Computed values

orthorhombic Sc2Te2Se (Fddd); r²SCAN+rVV10; net magnetic moment per f.u. 0.00 Bohr magnetons
monoclinic Sr6Ga2N (P2_1/c); r²SCAN; net magnetic moment per f.u. 0.00 Bohr magnetons
cubic La3NiCl3 (Pm-3m); r²SCAN+rVV10; net magnetic moment per f.u. 0.00 Bohr magnetons
Mg2LaScMn4Al2 (C222); LDA (remark: another spin order may be lower); net magnetic moment per f.u. 4.54 Bohr magnetons
tetragonal RbAlTe2 (I4/mcm); r²SCAN; net magnetic moment per f.u. 0.00 Bohr magnetons
hexagonal AcPt2B (P6_222); r²SCAN; net magnetic moment per f.u. 0.00 Bohr magnetons
tetragonal LaPd2GeP (P4/mmm); r²SCAN; net magnetic moment per f.u. 0.00 Bohr magnetons
tetragonal LaRh2AsP (P4/nmm); r²SCAN; net magnetic moment per f.u. 0.4 Bohr magnetons
AmI2·2H2O (C2/c); r²SCAN; net magnetic moment per f.u. 7.00 Bohr magnetons
trigonal KTh2Te2Se (P-3m1); GGA-PBEsol; net magnetic moment per f.u. 0.00 Bohr magnetons
hexagonal VAsI (P-6m2); optB88-vdW (remark: another spin order may be lower); net magnetic moment per f.u. 2.00 Bohr magnetons
monoclinic Mn2VO4 (C2/m); rMS-RPBEl (remark: not the ground state); net magnetic moment per f.u. 11.00 Bohr magnetons
tetragonal Ba3OTe2 (P4/nmm); r²SCAN; net magnetic moment per f.u. 0.00 Bohr magnetons
ThOsSi (Pnma); r²SCAN; net magnetic moment per f.u. 0.00 Bohr magnetons
orthorhombic MgBeF4 (Cmcm); r²SCAN+rVV10; net magnetic moment per f.u. 0.00 Bohr magnetons
orthorhombic EuAu3In3 (Pmmn); r²SCAN; net magnetic moment per f.u. 0.00 Bohr magnetons
monoclinic RbCrSe2 (C2/c); PBEsol+SOC; net magnetic moment per f.u. 0.00 Bohr magnetons
tetragonal AcMg2Si2 (P4/mmm); r²SCAN; net magnetic moment per f.u. 0.00 Bohr magnetons
Ru4Ge3Si (R3); HSE; net magnetic moment per f.u. 0.00 Bohr magnetons
monoclinic BaPbV2O7 (Pc); r²SCAN+rVV10; net magnetic moment per f.u. 0.00 Bohr magnetons
orthorhombic Nb2WVS8 (Pmm2); LDA (remark: doubtful); net magnetic moment per f.u. 0.00 Bohr magnetons
rhombohedral TaTi3O8 (R-3); r²SCAN (remark: another spin order may be lower); net magnetic moment per f.u. 1.00 Bohr magnetons
orthorhombic CoSnTa2O8 (Cmcm); r²SCAN+U; net magnetic moment per f.u. 0.00 Bohr magnetons
orthorhombic V2Ni3 (Cmcm); PBEsol+SOC (remark: other calculations of this phase find no net moment); net magnetic moment per f.u. 1.38 Bohr magnetons